## O₉Pb₃SnZr₂ (Pm, monoclinic)
DFT (PBEsol) results
remark: doubtful: it relaxed to a cell whose proportions differ from the given one's by over 8%
volume of the conventional unit cell: 213.9 Å³
number of atoms in the cell: 15

## GePbV₆ (P6̄m2, hexagonal)
DFT (PBEsol) results
unit cell volume (8 atoms): 115.4 Å³
volume per atom: 14.42 Å³

## IrPt2Cu (Pmmm)
optB88-vdW results
unit cell volume: 58.56 Å³
number of atoms in the cell: 4

## CuH₄NTe₄W (I4̄, tetragonal)
r2SCAN+D3(BJ) results
unit cell volume (Z = 2): 454.0 Å³
volume per atom: 20.63 Å³

## Ba₃BiO (R3̄m, rhombohedral)
MACE-MPA-0 (machine-learned potential) results
volume of the unit cell (hexagonal axes, 15 atoms): 527.8 Å³
volume per atom: 35.19 Å³

## IrNiRhZr (Pmmm, orthorhombic)
r2SCAN meta-GGA results
volume of the unit cell (Z = 1): 58.44 Å³

## MoS₄W (P6̄m2, hexagonal)
GFN1-xTB (tight binding) results
remark: doubtful: it relaxed to a cell whose proportions differ from the given one's by over 8%
volume of the unit cell (6 atoms): 103.8 Å³

## Au₂BaBi₂ (P2₁/m, monoclinic)
r2SCAN+rVV10 results
volume of the conventional unit cell (Z = 2): 284.3 Å³

## BaO₆PbSn₂ (Pmm2, orthorhombic)
SevenNet-l3i5 (machine-learned potential) results
conventional cell volume (10 atoms): 145.2 Å³

## AsBa₄Te₃ (Pm3̄m, cubic)
rMS-RPBEl results
volume of the unit cell: 349.9 Å³
number of formula units Z: 1
volume per atom: 43.74 Å³

## antifluorite Rb₂Te (Fm3̄m, cubic)
DFT (PBE) results
unit-cell volume (12 atoms): 635.9 Å³

## As₂Ni₄Y (P4₂/mnm, tetragonal)
MACE-MPA-0 (machine-learned potential) results
cell volume V: 199.5 Å³
number of atoms in the cell: 14
volume per atom: 14.25 Å³

## KCo4BiO7 (Cmc21)
PBE+U results
unit cell volume: 719.2 Å³
number of atoms in the cell: 52

## C₂Ga₂Mn₃V (P3m1, trigonal)
r2SCAN meta-GGA results
unit cell volume: 92.11 Å³
number of formula units Z: 1

## Ba2SrCu3O6 (P4/mmm)
r2SCAN meta-GGA results
volume of the conventional unit cell (12 atoms): 184.1 Å³

## C₁₆H₁₁IO (P1, triclinic)
HSE06+D3 results
volume of the conventional unit cell: 325.6 Å³
number of formula units Z: 1
volume per atom: 11.23 Å³